First-principles data

- KPt3Si (P4mm, No. 99): DFT (r2SCAN) volume of the unit cell 92.35 Å³, number of formula units Z 1